Calculated properties

At the r2SCAN+rVV10 level, ScHfPt4Si2 [Amm2] shows a unit-cell volume of 251.8 Å³, a number of atoms in the cell of 16 and a volume per atom of 15.74 Å³.
According to r2SCAN+rVV10, trigonal IrPdSn$_2$ [#164] has a unit-cell volume of 78.40 Å³ and a number of formula units Z of 1.
According to r2SCAN, tetragonal CaRhSi$_3$ [#107] has a unit-cell volume (Z = 2) of 171.2 Å³ and a volume per atom of 17.12 Å³.
According to HSE06+D3, C9H7N3OS [P-1] has a unit-cell volume (Z = 2) of 449.1 Å³.
At the PET-OMAD-S (machine-learned potential) level, cubic AgCl$_6$CsKLa [#216] shows a unit-cell volume of 1264 Å³ and a number of formula units Z of 4.
At the r2SCAN+rVV10 level, trigonal GeS$_7$Se$_3$Sn$_4$ [#156] shows a unit-cell volume of 350.2 Å³ and a number of formula units Z of 1.
At the MACE-MPA-0 (machine-learned potential) level, monoclinic AgSScSe [#8] shows a unit-cell volume (8 atoms) of 169.2 Å³.
According to PBE, rhombohedral Ag$_2$PSe [#166] has a unit-cell volume (hexagonal axes, 12 atoms) of 232.2 Å³.
According to optB88-vdW, pilsenite (Bi$_4$Te$_3$) [#166] has a unit-cell volume (hexagonal axes, 21 atoms) of 745.9 Å³.
According to PET-OMAD-S+D3(BJ) (machine-learned potential), hexagonal AlBBaF$_2$O$_3$ [#190] has a unit-cell volume of 186.5 Å³, a number of atoms in the cell of 16 and a volume per atom of 11.66 Å³.
At the r2SCAN level, Sc16RuGa6Al9 [Fm-3m] shows a unit-cell volume of 2399 Å³, a number of formula units Z of 4 and a volume per atom of 18.74 Å³.
At the PBEsol level, SnTiN2 [R-3m] shows a unit-cell volume (hexagonal axes, 12 atoms) of 144.4 Å³.
According to PBEsol, cubic CaNbPd$_6$ [#225] has a unit-cell volume (Z = 4) of 496.0 Å³.
According to PBEsol, HfSnGe2O8 [P2/m] has a unit-cell volume of 130.3 Å³, a number of atoms in the cell of 12 and a volume per atom of 10.86 Å³.
According to r2SCAN, CdMg3S2Te2 [Cmm2] has a unit-cell volume of 451.7 Å³ and a number of formula units Z of 2.
At the PET-OMat-S (machine-learned potential) level, Ir4In3Sn3 [P2/m] shows a unit-cell volume (10 atoms) of 201.1 Å³.